Simulation summary

With r2SCAN + spin-orbit coupling, we obtain for electron transport in Ta₃O₆N (#8) a Seebeck coefficient S at T = 600 K and doping concentration 1e+18 cm⁻³ of -592 uV/K, a Seebeck coefficient S at T = 600 K and doping concentration 1e+19 cm⁻³ of -394 uV/K and a Seebeck coefficient S at T = 600 K and doping concentration 1e+20 cm⁻³ of -201 uV/K.

Calculations on holes in MgZnTe₂ (#122) with r2SCAN + spin-orbit coupling yield a Seebeck coefficient S at T = 600 K and doping concentration 1e+18 cm⁻³ of 598 uV/K, a Seebeck coefficient S at T = 600 K and doping concentration 1e+19 cm⁻³ of 400 uV/K, a Seebeck coefficient S at T = 600 K and doping concentration 1e+20 cm⁻³ of 212 uV/K and a Seebeck coefficient S at T = 600 K and doping concentration 1e+21 cm⁻³ of 76 uV/K.

Calculations on electrons in YAl3C3 (P63/mmc) with HSE06 + spin-orbit coupling yield a Seebeck coefficient S at T = 600 K and doping concentration 1e+18 cm⁻³ of -545 uV/K, a Seebeck coefficient S at T = 600 K and doping concentration 1e+19 cm⁻³ of -366 uV/K, a Seebeck coefficient S at T = 600 K and doping concentration 1e+20 cm⁻³ of -181 uV/K and a Seebeck coefficient S at T = 600 K and doping concentration 1e+21 cm⁻³ of -59 uV/K.

Calculations on holes in Sb₂AsS₂ (#12) with HSE06 + spin-orbit coupling yield a Seebeck coefficient S at T = 600 K and doping concentration 1e+18 cm⁻³ of 435 uV/K, a Seebeck coefficient S at T = 600 K and doping concentration 1e+19 cm⁻³ of 250 uV/K and a Seebeck coefficient S at T = 600 K and doping concentration 1e+20 cm⁻³ of 103 uV/K.

Calculations on electron transport in weberite-type Na₂Te₂O₇ with HSE06 + spin-orbit coupling yield a Seebeck coefficient S at T = 600 K and doping concentration 1e+18 cm⁻³ of -480 uV/K, a Seebeck coefficient S at T = 600 K and doping concentration 1e+19 cm⁻³ of -285 uV/K and a Seebeck coefficient S at T = 600 K and doping concentration 1e+20 cm⁻³ of -115 uV/K.

With r2SCAN + spin-orbit coupling, we obtain for electron transport in CaAl₁₂O₁₉ (calcium hexaaluminate) (#194) a Seebeck coefficient S at T = 600 K and doping concentration 1e+18 cm⁻³ of -489 uV/K, a Seebeck coefficient S at T = 600 K and doping concentration 1e+19 cm⁻³ of -294 uV/K and a Seebeck coefficient S at T = 600 K and doping concentration 1e+20 cm⁻³ of -119 uV/K.

Calculations on holes in RhTaO4 (I41md) with HSE06 + spin-orbit coupling yield a Seebeck coefficient S at T = 600 K and doping concentration 1e+18 cm⁻³ of 699 uV/K, a Seebeck coefficient S at T = 600 K and doping concentration 1e+19 cm⁻³ of 500 uV/K, a Seebeck coefficient S at T = 600 K and doping concentration 1e+20 cm⁻³ of 305 uV/K and a Seebeck coefficient S at T = 600 K and doping concentration 1e+21 cm⁻³ of 128 uV/K.

Calculations on holes in HfZrSeS₅ (#6) with r2SCAN + spin-orbit coupling (remark: The undoped crystal's own electrons and holes change the coefficient by 10 μV/K or more up to 10¹⁸ per cm³ at 900 K, and the second set's often at heavier doping and lower temperature too. Those values hang on the gap, and on giving electrons and holes the same relaxation time. r2SCAN usually makes a gap too narrow. HSE06 gives these bands a gap of 1.76 eV) yield a Seebeck coefficient S at T = 600 K and doping concentration 1e+18 cm⁻³ of 668 uV/K, a Seebeck coefficient S at T = 600 K and doping concentration 1e+19 cm⁻³ of 470 uV/K, a Seebeck coefficient S at T = 600 K and doping concentration 1e+20 cm⁻³ of 274 uV/K and a Seebeck coefficient S at T = 600 K and doping concentration 1e+21 cm⁻³ of 95 uV/K.

With HSE06 + spin-orbit coupling, we obtain for holes in Sn₃(PO₄)F₃ (#146) a Seebeck coefficient S at T = 600 K and doping concentration 1e+18 cm⁻³ of 808 uV/K, a Seebeck coefficient S at T = 600 K and doping concentration 1e+19 cm⁻³ of 610 uV/K, a Seebeck coefficient S at T = 600 K and doping concentration 1e+20 cm⁻³ of 411 uV/K and a Seebeck coefficient S at T = 600 K and doping concentration 1e+21 cm⁻³ of 212 uV/K.

Calculations on holes in BaCa₂MgSi₂O₈ (#164) with HSE06 + spin-orbit coupling yield a Seebeck coefficient S at T = 600 K and doping concentration 1e+18 cm⁻³ of 771 uV/K, a Seebeck coefficient S at T = 600 K and doping concentration 1e+19 cm⁻³ of 573 uV/K, a Seebeck coefficient S at T = 600 K and doping concentration 1e+20 cm⁻³ of 377 uV/K and a Seebeck coefficient S at T = 600 K and doping concentration 1e+21 cm⁻³ of 197 uV/K.

Calculations on electron transport in CuAuS₄ (#13) with HSE06 + spin-orbit coupling yield a Seebeck coefficient S at T = 600 K and doping concentration 1e+18 cm⁻³ of -648 uV/K, a Seebeck coefficient S at T = 600 K and doping concentration 1e+19 cm⁻³ of -461 uV/K, a Seebeck coefficient S at T = 600 K and doping concentration 1e+20 cm⁻³ of -274 uV/K and a Seebeck coefficient S at T = 600 K and doping concentration 1e+21 cm⁻³ of -104 uV/K.

Calculations on holes in Sr₄SnTe₅ (#139) with HSE06 + spin-orbit coupling yield a Seebeck coefficient S at T = 600 K and doping concentration 1e+18 cm⁻³ of 464 uV/K, a Seebeck coefficient S at T = 600 K and doping concentration 1e+19 cm⁻³ of 267 uV/K, a Seebeck coefficient S at T = 600 K and doping concentration 1e+20 cm⁻³ of 99 uV/K and a Seebeck coefficient S at T = 600 K and doping concentration 1e+21 cm⁻³ of 55 uV/K.

With HSE06 + spin-orbit coupling, we obtain for electron transport in Na₃SnSi₃O₉F (#12) a Seebeck coefficient S at T = 600 K and doping concentration 1e+18 cm⁻³ of -498 uV/K, a Seebeck coefficient S at T = 600 K and doping concentration 1e+19 cm⁻³ of -303 uV/K and a Seebeck coefficient S at T = 600 K and doping concentration 1e+20 cm⁻³ of -127 uV/K.

With r2SCAN + spin-orbit coupling, we obtain for holes in Hg₂OCl (#15) a Seebeck coefficient S at T = 600 K and doping concentration 1e+18 cm⁻³ of 714 uV/K, a Seebeck coefficient S at T = 600 K and doping concentration 1e+19 cm⁻³ of 516 uV/K, a Seebeck coefficient S at T = 600 K and doping concentration 1e+20 cm⁻³ of 319 uV/K and a Seebeck coefficient S at T = 600 K and doping concentration 1e+21 cm⁻³ of 134 uV/K.

Calculations on electron transport in spinel germanium nitride with r2SCAN + spin-orbit coupling yield a Seebeck coefficient S at T = 600 K and doping concentration 1e+18 cm⁻³ of -571 uV/K, a Seebeck coefficient S at T = 600 K and doping concentration 1e+19 cm⁻³ of -374 uV/K, a Seebeck coefficient S at T = 600 K and doping concentration 1e+20 cm⁻³ of -190 uV/K and a Seebeck coefficient S at T = 600 K and doping concentration 1e+21 cm⁻³ of -57 uV/K.

With HSE06 + spin-orbit coupling, we obtain for electron transport in Y₃IrO₆ (#148) (remark: The electrons are so heavy that they may hop rather than move in bands, which the calculation assumes) a Seebeck coefficient S at T = 600 K and doping concentration 1e+18 cm⁻³ of -803 uV/K, a Seebeck coefficient S at T = 600 K and doping concentration 1e+19 cm⁻³ of -604 uV/K, a Seebeck coefficient S at T = 600 K and doping concentration 1e+20 cm⁻³ of -406 uV/K and a Seebeck coefficient S at T = 600 K and doping concentration 1e+21 cm⁻³ of -206 uV/K.

Calculations on holes in double perovskite LiLa₂SbO₆ with r2SCAN + spin-orbit coupling yield a Seebeck coefficient S at T = 600 K and doping concentration 1e+18 cm⁻³ of 822 uV/K, a Seebeck coefficient S at T = 600 K and doping concentration 1e+19 cm⁻³ of 623 uV/K, a Seebeck coefficient S at T = 600 K and doping concentration 1e+20 cm⁻³ of 425 uV/K and a Seebeck coefficient S at T = 600 K and doping concentration 1e+21 cm⁻³ of 227 uV/K.

With r2SCAN + spin-orbit coupling, we obtain for holes in Na₆Ge₂S₇ (#15) (remark: The holes are so heavy that they may hop rather than move in bands, which the calculation assumes) a Seebeck coefficient S at T = 600 K and doping concentration 1e+18 cm⁻³ of 779 uV/K, a Seebeck coefficient S at T = 600 K and doping concentration 1e+19 cm⁻³ of 580 uV/K, a Seebeck coefficient S at T = 600 K and doping concentration 1e+20 cm⁻³ of 382 uV/K and a Seebeck coefficient S at T = 600 K and doping concentration 1e+21 cm⁻³ of 188 uV/K.

With r2SCAN + spin-orbit coupling, we obtain for holes in La₂O₂(CN₂) (lanthanum dioxymonocyanamide) (#164) a Seebeck coefficient S at T = 600 K and doping concentration 1e+18 cm⁻³ of 849 uV/K, a Seebeck coefficient S at T = 600 K and doping concentration 1e+19 cm⁻³ of 650 uV/K, a Seebeck coefficient S at T = 600 K and doping concentration 1e+20 cm⁻³ of 452 uV/K and a Seebeck coefficient S at T = 600 K and doping concentration 1e+21 cm⁻³ of 251 uV/K.

Calculations on electron transport in C₆H₃Li₂N₃O₇ (#4) with HSE06 + spin-orbit coupling yield a Seebeck coefficient S at T = 600 K and doping concentration 1e+18 cm⁻³ of -744 uV/K, a Seebeck coefficient S at T = 600 K and doping concentration 1e+19 cm⁻³ of -545 uV/K, a Seebeck coefficient S at T = 600 K and doping concentration 1e+20 cm⁻³ of -347 uV/K and a Seebeck coefficient S at T = 600 K and doping concentration 1e+21 cm⁻³ of -152 uV/K.

Calculations on electron transport in HfZrTiNi₃PdAs₄ (#6) with HSE06 + spin-orbit coupling yield a Seebeck coefficient S at T = 600 K and doping concentration 1e+18 cm⁻³ of -9 uV/K, a Seebeck coefficient S at T = 600 K and doping concentration 1e+19 cm⁻³ of -10 uV/K, a Seebeck coefficient S at T = 600 K and doping concentration 1e+20 cm⁻³ of -21 uV/K and a Seebeck coefficient S at T = 600 K and doping concentration 1e+21 cm⁻³ of -72 uV/K.

Calculations on electron transport in cubic pyrochlore scandium pyrogermanate with HSE06 + spin-orbit coupling yield a Seebeck coefficient S at T = 600 K and doping concentration 1e+18 cm⁻³ of -789 uV/K, a Seebeck coefficient S at T = 600 K and doping concentration 1e+19 cm⁻³ of -591 uV/K, a Seebeck coefficient S at T = 600 K and doping concentration 1e+20 cm⁻³ of -393 uV/K and a Seebeck coefficient S at T = 600 K and doping concentration 1e+21 cm⁻³ of -199 uV/K.

Calculations on electron transport in cubic neodymium aluminate with HSE06 yield a Seebeck coefficient S at T = 600 K and doping concentration 1e+18 cm⁻³ of -528 uV/K, a Seebeck coefficient S at T = 600 K and doping concentration 1e+19 cm⁻³ of -331 uV/K and a Seebeck coefficient S at T = 600 K and doping concentration 1e+20 cm⁻³ of -150 uV/K.

With HSE06 + spin-orbit coupling, we obtain for holes in C₁₄H₈Ag₂N₈ (#2) a Seebeck coefficient S at T = 600 K and doping concentration 1e+18 cm⁻³ of 766 uV/K, a Seebeck coefficient S at T = 600 K and doping concentration 1e+19 cm⁻³ of 567 uV/K, a Seebeck coefficient S at T = 600 K and doping concentration 1e+20 cm⁻³ of 369 uV/K and a Seebeck coefficient S at T = 600 K and doping concentration 1e+21 cm⁻³ of 168 uV/K.

Calculations on holes in alpha-potassium tetrabromozincate with r2SCAN + spin-orbit coupling yield a Seebeck coefficient S at T = 600 K and doping concentration 1e+18 cm⁻³ of 690 uV/K, a Seebeck coefficient S at T = 600 K and doping concentration 1e+19 cm⁻³ of 492 uV/K, a Seebeck coefficient S at T = 600 K and doping concentration 1e+20 cm⁻³ of 297 uV/K and a Seebeck coefficient S at T = 600 K and doping concentration 1e+21 cm⁻³ of 120 uV/K.

With r2SCAN + spin-orbit coupling, we obtain for electron transport in Ca₂Ir₂Si (#15) (remark: The undoped crystal's own electrons and holes change the coefficient by 10 μV/K or more up to 10²¹ per cm³ at 300 K, up to 10²¹ at 600 K and up to 10²¹ at 900 K, and the second set's often at heavier doping and lower temperature too. Those values hang on the overlap, and on giving electrons and holes the same relaxation time. HSE06 gives these bands no gap) a Seebeck coefficient S at T = 600 K and doping concentration 1e+18 cm⁻³ of -16 uV/K, a Seebeck coefficient S at T = 600 K and doping concentration 1e+19 cm⁻³ of -16 uV/K, a Seebeck coefficient S at T = 600 K and doping concentration 1e+20 cm⁻³ of -16 uV/K and a Seebeck coefficient S at T = 600 K and doping concentration 1e+21 cm⁻³ of -12 uV/K.

With r2SCAN + spin-orbit coupling, we obtain for electron transport in CaCuTeF (#129) a Seebeck coefficient S at T = 600 K and doping concentration 1e+18 cm⁻³ of -773 uV/K, a Seebeck coefficient S at T = 600 K and doping concentration 1e+19 cm⁻³ of -575 uV/K, a Seebeck coefficient S at T = 600 K and doping concentration 1e+20 cm⁻³ of -378 uV/K and a Seebeck coefficient S at T = 600 K and doping concentration 1e+21 cm⁻³ of -191 uV/K.

With r2SCAN + spin-orbit coupling, we obtain for electron transport in CaSnO₃ (calcium stannate) (#74) a Seebeck coefficient S at T = 600 K and doping concentration 1e+18 cm⁻³ of -461 uV/K, a Seebeck coefficient S at T = 600 K and doping concentration 1e+19 cm⁻³ of -267 uV/K and a Seebeck coefficient S at T = 600 K and doping concentration 1e+20 cm⁻³ of -102 uV/K.

With r2SCAN + spin-orbit coupling, we obtain for holes in SiO₂ (silica) (#36) (remark: The holes are so heavy that they may hop rather than move in bands, which the calculation assumes) a Seebeck coefficient S at T = 600 K and doping concentration 1e+18 cm⁻³ of 771 uV/K, a Seebeck coefficient S at T = 600 K and doping concentration 1e+19 cm⁻³ of 573 uV/K, a Seebeck coefficient S at T = 600 K and doping concentration 1e+20 cm⁻³ of 374 uV/K and a Seebeck coefficient S at T = 600 K and doping concentration 1e+21 cm⁻³ of 177 uV/K.

Calculations on electrons in ScInF4 (C2/c) with r2SCAN + spin-orbit coupling yield a Seebeck coefficient S at T = 600 K and doping concentration 1e+18 cm⁻³ of -732 uV/K, a Seebeck coefficient S at T = 600 K and doping concentration 1e+19 cm⁻³ of -534 uV/K, a Seebeck coefficient S at T = 600 K and doping concentration 1e+20 cm⁻³ of -336 uV/K and a Seebeck coefficient S at T = 600 K and doping concentration 1e+21 cm⁻³ of -153 uV/K.

With HSE06 + spin-orbit coupling, we obtain for holes in Sr3P14 (P21/c) a Seebeck coefficient S at T = 600 K and doping concentration 1e+18 cm⁻³ of 753 uV/K, a Seebeck coefficient S at T = 600 K and doping concentration 1e+19 cm⁻³ of 555 uV/K, a Seebeck coefficient S at T = 600 K and doping concentration 1e+20 cm⁻³ of 357 uV/K and a Seebeck coefficient S at T = 600 K and doping concentration 1e+21 cm⁻³ of 163 uV/K.

Calculations on holes in WO3 (Pnma) with r2SCAN + spin-orbit coupling (remark: The undoped crystal's own electrons and holes change the coefficient by 10 μV/K or more up to 10¹⁹ per cm³ at 900 K, and the second set's often at heavier doping and lower temperature too. Those values hang on the gap, and on giving electrons and holes the same relaxation time. r2SCAN usually makes a gap too narrow. HSE06 gives these bands a gap of 1.95 eV) yield a Seebeck coefficient S at T = 600 K and doping concentration 1e+18 cm⁻³ of 865 uV/K, a Seebeck coefficient S at T = 600 K and doping concentration 1e+19 cm⁻³ of 667 uV/K, a Seebeck coefficient S at T = 600 K and doping concentration 1e+20 cm⁻³ of 469 uV/K and a Seebeck coefficient S at T = 600 K and doping concentration 1e+21 cm⁻³ of 273 uV/K.